Ba6Ag5Sn (Immm)
functional: DFT (r2SCAN)
average volume of barium atoms by Bader partitioning: 30.3 Å^3
average volume of silver atoms by Bader partitioning: 38.1 Å^3
average volume of tin atoms by Bader partitioning: 46.7 Å^3